Computed values

Mg7Si4O14(OH)2 (C2) / r2SCAN+D4 / bulk modulus 150 GPa; vs experiment: Mg1.75SiH0.5O4 (alloy, hydrous wadsleyite, Imma): bulk modulus = 153 GPa (single crystal, 298 K, K0' fixed at 4, X-ray diffraction)
tetragonal MgNbVO$_{6}$ (#102) / DFT-r2SCAN / energy spacing of the two uppermost valence bands 0.21 eV
tetragonal HfThF$_{8}$ (#119) / PET-MAD-S 1.6 (machine-learned potential) / volume 13.6 Å³ per atom
orthorhombic ZrVO$_{2}$Cl$_{2}$ (#25) / r2SCAN+U+rVV10 / calculated direct gap E$_{g}$^dir 1.31 eV
orthorhombic Cu$_{2}$ZnGeSe$_{2}$S$_{2}$ (#31), point defect Cr$_{Zn}$, under the most favorable growth conditions for the defect / r2SCAN with HSE06 band edges (remark: further charges may be stable) / defect formation energy at mid-gap 1.17 eV
monoclinic SrZnAl (#12) / DFT-r2SCAN / average Bader charge of Sr 1.30 e / average Bader charge of Zn -0.97 e / average Bader charge of Al -0.33 e
MgRuGa2 (P21/c) / DFT-r2SCAN / mean Mg Bader volume 6.3 Å^3 / mean Ru Bader volume 24.2 Å^3 / mean Ga Bader volume 17.6 Å^3
Hg2UF6 (P-31m) / r2SCAN+rVV10 / μ_U 0.87 μ_B
rhombohedral K$_{4}$CeAc$_{3}$O$_{8}$ (#166) / r2SCAN+U / energy separation to the next valence band of the same spin 2.50 eV / energy separation between the spin-up and spin-down valence-band maxima 2.50 eV
hexagonal CeNiAl (#189) / DFT-HSE06 (remark: doubtful: the average over energy may be far from the value at the Fermi level itself, and can even change the other way) / average DOS within approximately ±0.2 eV of the Fermi level 0.275 states/eV per atom
In2CrF6 (P-1) / r2SCAN+U / ratio of bulk to shear moduli (K/G) 1.82 / v$_{l}$ 3.48 km s⁻¹ / transverse wave speed c$_{T}$ 1.96 km s⁻¹ / mean sound speed 2.18 km s⁻¹ / Debye temperature T$_{D}$ 262 K / theoretical minimum κ$_{L}$ 0.67 W/m-K
SrPdCd2 (Cmcm) / DFT-r2SCAN / spectral reflectance R(λ) at 450 nm 51 % / spectral reflectance R(λ) at 550 nm 64 % / spectral reflectance R(λ) at 633 nm 71 % / spectral reflectance R(λ) at 650 nm 70 %
triclinic C$_{13}$H$_{18}$N$_{2}$O$_{4}$ (#2) / r2SCAN+rVV10 / average Bader charge of C 0.32 e / average Bader charge of H 0.06 e / average Bader charge of O -1.20 e / average Bader charge of N -0.24 e
orthorhombic Sc$_{3}$Fe$_{2}$Ge$_{7}$ (#65) / DFT-r2SCAN / bulk resistivity times mean free path along the axis where the product is largest 37.9 ×10⁻¹⁶ Ω m²
Co6O5F7 (P1) / r2SCAN+U / volume 10.4 Å³ per atom
V3O5 (P2/c) / r2SCAN+U / N$_{v}$ at 300 K 1.1e+20 cm^-3 / energy separation to the next valence band of the same spin 0.00 eV